Computed values

monoclinic NiAuO2(NO3) (C2, no. 5) by r²SCAN+rVV10 -> conventional cell volume (144 atoms) 1770 Å³, volume per atom 12.29 Å³
hexagonal erbium nickel phosphide (ErNi3P2) (P6/mmm, no. 191) by DFT (PBE) -> conventional cell volume (Z = 1) 80.94 Å³
GaAlN2 (P3m1) by PET-OMAD-S+D3(BJ) (machine-learned potential) -> conventional cell volume (8 atoms) 85.89 Å³, volume per atom 10.74 Å³
Al2InGa3P6 (Cm) by PET-MAD-S 1.6 (machine-learned potential) -> conventional cell volume 513.1 Å³, number of atoms in the cell 24
trigonal TlGeP (P3m1, no. 156) by DFT-LDA -> conventional cell volume (Z = 2) 149.4 Å³
monoclinic GeCSe4 (C2/m, no. 12) by DFT (PBEsol) -> conventional cell volume (Z = 4) 633.4 Å³
Na2Lu(CO3)(PO4) (P21/m) by DFT (r2SCAN) -> conventional cell volume 323.0 Å³, number of atoms in the cell 24
tetragonal ordered Ba0.5Ca0.5Te2 (P4/nbm, no. 125) by DFT (r2SCAN) -> conventional cell volume 424.9 Å³, number of atoms in the cell 12, volume per atom 35.41 Å³
cubic magnesium indium fluoride (MgInF6) (Fm-3m, no. 225) by DFT (PBEsol) -> conventional cell volume (32 atoms) 528.3 Å³, volume per atom 16.51 Å³
monoclinic (C3N3Cl3)(Cl2)2 (Cm, no. 8) by r²SCAN+D4 -> conventional cell volume 526.2 Å³, number of formula units Z 2
monoclinic MgTa2O6 (magnesium ditantalate) (C2/m, no. 12) by DFT (r2SCAN) -> conventional cell volume (Z = 2) 222.4 Å³, volume per atom 12.35 Å³
monoclinic Ga3Al2P3Sb2 (Cm, no. 8) by SG4 -> conventional cell volume 466.9 Å³, number of formula units Z 2, volume per atom 23.35 Å³
tetragonal Sr-Y-Al compound SrYAl4 (I-4m2, no. 119) by hybrid DFT (HSE06) -> conventional cell volume (12 atoms) 297.2 Å³
orthorhombic lanthanum lutetium zirconium oxide (LaLuZr2O7) (Imma, no. 74) by DFT (PBEsol) -> conventional cell volume (44 atoms) 587.1 Å³
calcite-type gallium orthoborate by hybrid DFT (HSE06) -> conventional cell volume (hexagonal axes) 257.4 Å³, number of formula units Z 6
tetragonal V18PtSi18As17 (P4mm, no. 99) by DFT (r2SCAN) -> conventional cell volume 770.6 Å³, number of formula units Z 1
tetragonal chromium zinc boride (Cr3ZnB) (I4/mmm, no. 139) by DFT (r2SCAN) -> conventional cell volume 235.6 Å³, number of formula units Z 4, volume per atom 11.78 Å³
tetragonal magnesium zinc oxide (Mg14ZnO15) (I4/m, no. 87) by DFT (r2SCAN) -> conventional cell volume 559.2 Å³, number of atoms in the cell 60
N (P63/mmc) by DFT-LDA -> conventional cell volume 70.47 Å³, number of atoms in the cell 4, volume per atom 17.62 Å³
ZrCo2P2 (Fmmm) by DFT (PBEsol) (remark: doubtful: it relaxed to a cell whose proportions differ from the given one's by over 8%) -> conventional cell volume (20 atoms) 248.7 Å³
monoclinic ordered Al0.75Ga0.25N (Cm, no. 8) by DFT (PBE) -> conventional cell volume 174.8 Å³, number of atoms in the cell 16
orthorhombic vanadium iron boride (VFeB2) (Imma, no. 74) by DFT (r2SCAN) -> conventional cell volume (16 atoms) 136.8 Å³
monoclinic potassium gold bromide (KAuBr4) (P21/c, no. 14) by r²SCAN+rVV10 -> conventional cell volume (Z = 2) 373.6 Å³
trigonal ordered ZnS0.5Se0.5 (P3m1, no. 156) by DFT (r2SCAN) -> conventional cell volume (4 atoms) 84.48 Å³
monoclinic Sn3Ge4Te7 (C2/m, no. 12) by DFT (r2SCAN) -> conventional cell volume (28 atoms) 811.7 Å³
trigonal lead mercury tin oxide (PbHg2SnO5) (P3m1, no. 156) by r²SCAN+D3(BJ) -> conventional cell volume 140.9 Å³, number of atoms in the cell 9
NiB (Pm-3m) by DFT (PBE) -> conventional cell volume 15.94 Å³, number of formula units Z 1
tetragonal Zr-In-Al compound Zr2InAl (I4/mmm, no. 139) by DFT (r2SCAN) -> conventional cell volume 164.9 Å³, number of formula units Z 2
hexagonal Y-Sc compound YSc (P-6m2, no. 187) by PET-MAD-S 1.6 (machine-learned potential) -> conventional cell volume (Z = 1) 58.63 Å³
cubic iron platinum oxide (Fe2Pt2O7) (Fd-3m, no. 227) by r²SCAN+U -> conventional cell volume (Z = 8) 916.1 Å³
monoclinic Sn2Si3Ge5C10 (C2, no. 5) by MACE-MPA-0 (machine-learned potential) -> conventional cell volume 500.4 Å³, number of formula units Z 2
Y2RhSn4 (Amm2) by DFT (r2SCAN) -> conventional cell volume (Z = 2) 345.9 Å³